{"compound": "PdCuZn", "space_group": "I4mm", "method": "r2SCAN meta-GGA", "volume [Å³/atom]": 13.2}
{"compound": "film of Nb3Sb on c-BN (001)", "method": "r2SCAN meta-GGA", "interfacial energy per unit area (γ_int) [J/m2]": 3.78}
{"compound": "infinite-layer SrCuO2", "space_group": "P4/mmm", "system": "+0.75% uniaxial strain parallel to [100]", "method": "r2SCAN meta-GGA", "lowest zone-center optical phonon frequency (negative if imaginary) [1/cm]": 153.3}
{"compound": "Na3Li2AgCl6", "space_group": "C2/m", "method": "r2SCAN shifted to the HSE06 gap", "long-wavelength refractive index": 1.68, "optical dielectric constant": 2.83, "index of refraction n for 589 nm light": 1.70, "static electronic birefringence": 0.008, "Δn at 589 nm": 0.009, "Abbe value": 47}
{"compound": "AsS2", "space_group": "P2_1", "method": "diffusion Monte Carlo on cohesion (with LDA's fixed nodes, against r2SCAN+rVV10)", "diffusion Monte Carlo correction to the cohesive energy [eV/atom]": -0.23}
{"compound": "NaIrCdH6", "space_group": "F-43m", "method": "r2SCAN shifted to the HSE06 gap", "threshold energy for direct absorption of 10 per micrometer [eV]": 5.52, "direct contribution to the absorption coefficient at 589 nm [per μm]": 0.00, "ideal solar cell efficiency for a 0.5 μm thick absorber with direct absorption only [%]": 0.0}
{"compound": "amorphous Se69Si24As7", "method": "r2SCAN with HSE06's shift", "remark": "a learned potential made the glass; this method failed a lab check: Tauc gap, between like materials", "calculated band gap energy by the Tauc method [eV]": 2.303}
{"compound": "MgGaF5", "space_group": "C222_1", "system": "Mg-on-Ga antisite, growth conditions giving the lowest defect formation energy", "method": "r2SCAN with HSE06 band edges", "remark": "further charges may be stable", "E_form at the VBM (q = -1) [eV]": 3.94}